Compound  Symmetry  Method  Result
Cs2NaHoF6  No. 225  GGA-PBE  conventional cell volume (Z = 4) 775.6 Å³
Zr2CN  No. 59  PET-MAD-S 1.6 (machine-learned potential)  conventional cell volume (8 atoms) 100.9 Å³
1T-SnSSe  -  PBE+D3(BJ)  unit cell volume 72.09 Å³; number of formula units Z 1
Li2ZnSiS2Te2  No. 5  WC  volume of the unit cell 371.3 Å³; number of formula units Z 2; volume per atom 23.21 Å³
CaAu2GaAl  No. 129  r²SCAN  conventional cell volume 201.3 Å³; number of atoms in the cell 10
Pb2Ru2O5  No. 123  GGA-PBEsol  unit cell volume 120.3 Å³; number of formula units Z 1
La2ZnGa3Al4  No. 115  HISS  unit cell volume (10 atoms) 202.1 Å³
SnSi(PO4)2  C2/m  r²SCAN  cell volume V 280.8 Å³; number of formula units Z 2; volume per atom 11.70 Å³
YSiF  P4/nmm  r²SCAN  unit cell volume 107.1 Å³; number of atoms in the cell 6; volume per atom 17.85 Å³
CsLu7Se11  No. 64  HSEsol  cell volume (Z = 8) 4250 Å³; volume per atom 27.96 Å³
Cu4ZnCoPb2Se8  No. 38  MACE-MPA-0 (machine-learned potential)  cell volume (32 atoms) 776.6 Å³
In3P2  No. 164  r²SCAN  cell volume V (5 atoms) 123.3 Å³
gamma′-Fe3PdN  -  r²SCAN  cell volume 56.90 Å³; number of formula units Z 1
Cd(OH)Cl·H2O  No. 8  r2SCAN+rVV10  cell volume 166.9 Å³; number of atoms in the cell 14; volume per atom 11.92 Å³
BaMnAsP  No. 44  r²SCAN  unit cell volume (Z = 4) 390.6 Å³
Rb2CdF4  No. 139  r²SCAN  unit cell volume 270.4 Å³; number of atoms in the cell 14
CsCeCuSe3  Cmcm  r²SCAN  cell volume (24 atoms) 723.1 Å³
CuHgF5  No. 12  SevenNet-0 (machine-learned potential)  unit cell volume (Z = 2) 203.3 Å³; volume per atom 14.52 Å³
Ti2Ni3Cu  No. 164  r²SCAN  unit cell volume 74.33 Å³; number of atoms in the cell 6
Ba2SrIn2As3P  No. 8  PET-MAD-S 1.6 (machine-learned potential)  cell volume V 536.3 Å³; number of formula units Z 2; volume per atom 29.80 Å³
Na2HgSnCl6  R3  HSE  cell volume (hexagonal axes) 813.0 Å³; number of atoms in the cell 30
Sc3AlN4  Amm2  r²SCAN  unit-cell volume (16 atoms) 221.3 Å³; volume per atom 13.83 Å³
MnCoNiSi  No. 216  GGA-PBE  unit cell volume 183.1 Å³; number of atoms in the cell 16; volume per atom 11.44 Å³
Ti4CrBi2  I4/mcm  r²SCAN  unit cell volume 565.3 Å³; number of atoms in the cell 28